Calculations on monoclinic Sc₅SbTe₅ [C2/m] with r2SCAN meta-GGA yield a unit cell volume (22 atoms) of 603.7 Å³ and a volume per atom of 27.44 Å³. Calculations on hexagonal Zr₃TiSiGe [P6̄m2] with MACE-MPA-0 (machine-learned potential) yield a unit cell volume of 109.1 Å³, a number of formula units Z of 1 and a volume per atom of 18.18 Å³. With DFT (PBE), we obtain for rhombohedral PtNi [R3̄m] a unit cell volume (hexagonal axes) of 81.37 Å³ and a number of atoms in the cell of 6. Calculations on trigonal Sn₂ZrS₃Se₃ [P3m1] with DFT-LDA yield a unit cell volume of 206.7 Å³ and a number of atoms in the cell of 9. Calculations on monoclinic Ni(H₂PO₄)₂·2H₂O [P2₁/c] with r2SCAN+U+rVV10 yield a unit cell volume of 361.2 Å³ and a number of atoms in the cell of 42. With r2SCAN meta-GGA, we obtain for cubic potassium hexachlorotungstate(IV) (K₂WCl₆) [Fm3̄m] a unit cell volume of 938.6 Å³ and a number of formula units Z of 4. Calculations on tetragonal Al₂Cu₂Ni₂VHf [P4̄m2] with r2SCAN meta-GGA yield a unit cell volume (8 atoms) of 105.8 Å³. Calculations on monoclinic Ti₅O₇ [C2/m] with r2SCAN+U yield a unit cell volume (Z = 2) of 269.5 Å³. With r2SCAN meta-GGA, we obtain for BaSi2-type strontium digermanide a unit cell volume (Z = 8) of 648.7 Å³. Calculations on trigonal mercury sulfide (HgS) [P3₁21] with DFT (PBEsol) yield a unit cell volume (Z = 3) of 123.6 Å³. With DFT (PBE), we obtain for tetragonal GeGaSbTe₄ [I4̄m2] a unit cell volume of 429.7 Å³ and a number of formula units Z of 2. With MACE-MPA-0 (machine-learned potential), we obtain for trigonal AlGa₂NAs₂ [P3m1] a unit cell volume (6 atoms) of 112.7 Å³ and a volume per atom of 18.78 Å³. Calculations on tetragonal Ga₂ZnNiLa [I4̄m2] with HSE06 hybrid DFT yield a unit cell volume of 187.2 Å³ and a number of atoms in the cell of 10. Calculations on NaTl-type CdLi [Fd3̄m] with PET-OMat-S (machine-learned potential) yield a unit cell volume (Z = 8) of 307.5 Å³. With PET-OMat-S (machine-learned potential), we obtain for orthorhombic AlMg₂Si [Amm2] a unit cell volume of 160.7 Å³, a number of formula units Z of 2 and a volume per atom of 20.09 Å³. With HSE06 hybrid DFT, we obtain for SnHf₂N MAX phase a unit cell volume (Z = 2) of 133.0 Å³. With HSE06 hybrid DFT, we obtain for orthorhombic Hg₃ZnTe₄ [Amm2] a unit cell volume of 536.7 Å³ and a number of formula units Z of 2. Calculations on cubic Sn₅C₃ [P4̄3m] with DFT (PBE) yield a unit cell volume of 170.9 Å³ and a number of atoms in the cell of 8. Calculations on tetragonal SnPt₅Sb [P4/mmm] with OFR2 yield a unit cell volume (Z = 1) of 121.9 Å³. With PET-OMat-S (machine-learned potential), we obtain for hexagonal AlNb₃N₄ [P6̄m2] a unit cell volume (Z = 1) of 85.09 Å³ and a volume per atom of 10.64 Å³. Calculations on tetragonal Sn₂BeMgP₄ [I4̄] with r2SCAN+rVV10 yield a unit cell volume (16 atoms) of 354.1 Å³. Calculations on trigonal Mo₄Se₅Te₃ [P3m1] with rev-vdW-DF2 yield a unit cell volume of 266.6 Å³ and a number of formula units Z of 1. Calculations on monoclinic Sn₃GeO₈ [C2/m] with PBE+rVV10L yield a unit cell volume of 281.8 Å³, a number of atoms in the cell of 24 and a volume per atom of 11.74 Å³. With DFT (PBEsol), we obtain for rhombohedral zinc (Zn) [R3̄m] a unit cell volume (hexagonal axes) of 43.02 Å³, a number of atoms in the cell of 3 and a volume per atom of 14.34 Å³.